Calculated properties

[PBEsol] LaIrGe (P4/nmm, #129): cell volume V = 127.6 Å³, number of formula units Z = 2, volume per atom = 21.27 Å³
[PET-OMat-S (machine-learned potential)] In4AlN2As3 (R3m, #160): cell volume V (hexagonal axes, 30 atoms) = 674.5 Å³, volume per atom = 22.48 Å³
[vdW-DF-cx] Ba2OCl2 (Ibam): cell volume V = 566.7 Å³, number of formula units Z = 4, volume per atom = 28.33 Å³
[r2SCAN] K2BaThO4 (P2/m): cell volume V (Z = 1) = 156.6 Å³